Calculated properties

Na3Mg(CO3)2Cl (space group Fd-3)
functional: DFT-r2SCAN
E_hull: 0.0 meV/atom
cohesive energy: 5.02 eV atom⁻¹
crystallographic density Dx: 2.41 g/cm3
experimental value: density = 2.4 g/cm³ (northupite)

Co(AsF6)2 (space group P-1)
functional: r2SCAN+U+rVV10
E_hull: 0.0 meV/atom
crystallographic density Dx: 4.11 g/cm3

Sr2CrO4 (space group Pna2_1)
functional: r2SCAN+U
E_hull: 15 meV/atom
crystallographic density Dx: 4.64 g/cm3

AgPuF5 (space group C2/c)
functional: r2SCAN+U
E_hull: 104 meV/atom
crystallographic density Dx: 7.38 g/cm3

NaNpBr4 (space group Imma)
functional: r2SCAN+U
E_hull: 46 meV/atom
crystallographic density Dx: 4.32 g/cm3

Ag2HgTcF8 (space group P2/m)
functional: DFT-r2SCAN
E_hull: 15 meV/atom
cohesive energy: 3.46 eV atom⁻¹
crystallographic density Dx: 5.82 g/cm3
heat of formation with spin-orbit effects included: -1.826 eV atom⁻¹

MgThN2 (space group Pnma)
functional: DFT-r2SCAN
E_hull: 0.0 meV/atom
cohesive energy: 5.77 eV atom⁻¹
crystallographic density Dx: 8.50 g/cm3
heat of formation with spin-orbit effects included: -1.461 eV atom⁻¹

C7H12Cl3CuNO (space group P-1)
functional: r2SCAN+rVV10
E_hull: 101 meV/atom
cohesive energy: 4.29 eV atom⁻¹
crystallographic density Dx: 1.82 g/cm3

BaErCuTe2Se (space group Cmcm)
functional: r2SCAN+rVV10
remark: 4f levels left out
E_hull: 0.0 meV/atom
crystallographic density Dx: 6.88 g/cm3
heat of formation with spin-orbit effects included: -1.586 eV atom⁻¹

BaSrZnTe3 (space group Pnma)
functional: r2SCAN+rVV10
E_hull: 39 meV/atom
cohesive energy: 3.75 eV atom⁻¹
crystallographic density Dx: 5.44 g/cm3
heat of formation with spin-orbit effects included: -1.516 eV atom⁻¹

Ho4RuBr5 (space group P4_2/nnm)
functional: r2SCAN+rVV10
remark: 4f levels left out
E_hull: 0.0 meV/atom
crystallographic density Dx: 6.84 g/cm3

Na2HAsO4 (space group P2_1)
functional: DFT-r2SCAN
E_hull: 0.0 meV/atom
cohesive energy: 4.01 eV atom⁻¹
crystallographic density Dx: 3.12 g/cm3

Sr2LaV3O9 (space group C2/m)
functional: r2SCAN+U
E_hull: 8 meV/atom
crystallographic density Dx: 5.80 g/cm3

Mn3Sb2O4I4 (space group Cmce)
functional: r2SCAN+U+rVV10
E_hull: 0.0 meV/atom
crystallographic density Dx: 4.91 g/cm3
heat of formation with spin-orbit effects included: -1.290 eV atom⁻¹

Rb2ThSnTe4 (space group P2/m)
functional: r2SCAN+rVV10
E_hull: 6 meV/atom
cohesive energy: 3.85 eV atom⁻¹
crystallographic density Dx: 5.50 g/cm3
heat of formation with spin-orbit effects included: -1.153 eV atom⁻¹

rhabdophane-type YPO4
functional: DFT-r2SCAN
E_hull: 50 meV/atom
cohesive energy: 6.40 eV atom⁻¹
crystallographic density Dx: 3.58 g/cm3
experimental value: YPO4 (I41/amd): density = 4.31 g/cm³

Fr2KErCl6 (space group Fm-3m)
functional: r2SCAN+rVV10
remark: 4f levels left out
E_hull: 0.0 meV/atom
crystallographic density Dx: 4.25 g/cm3
heat of formation with spin-orbit effects included: -2.530 eV atom⁻¹

LiSrScBr6 (space group P-31c)
functional: r2SCAN+rVV10
E_hull: 32 meV/atom
cohesive energy: 3.89 eV atom⁻¹
crystallographic density Dx: 3.84 g/cm3

Tl2Sc2UTe6 (space group C2/m)
functional: r2SCAN+rVV10
E_hull: 36 meV/atom
cohesive energy: 4.14 eV atom⁻¹
crystallographic density Dx: 6.57 g/cm3
heat of formation with spin-orbit effects included: -1.005 eV atom⁻¹

TiIBr (space group Pmn2_1)
functional: r2SCAN+U+rVV10
E_hull: 7 meV/atom
crystallographic density Dx: 4.53 g/cm3
heat of formation with spin-orbit effects included: -1.224 eV atom⁻¹

Fr2Fe3F8 (space group C2/m)
functional: r2SCAN+U
E_hull: 32 meV/atom
crystallographic density Dx: 5.15 g/cm3
heat of formation with spin-orbit effects included: -2.637 eV atom⁻¹

La2Ti2O5S2 (space group I4/mmm)
functional: DFT-r2SCAN
E_hull: 6 meV/atom
cohesive energy: 6.58 eV atom⁻¹
crystallographic density Dx: 4.83 g/cm3

LiSrCuF6 (space group P312)
functional: DFT-r2SCAN
E_hull: 0.0 meV/atom
cohesive energy: 4.29 eV atom⁻¹
crystallographic density Dx: 3.83 g/cm3

Ba3YPtRuO9 (space group C2/m)
functional: DFT-r2SCAN
E_hull: 8 meV/atom
cohesive energy: 5.59 eV atom⁻¹
crystallographic density Dx: 7.04 g/cm3
heat of formation with spin-orbit effects included: -2.412 eV atom⁻¹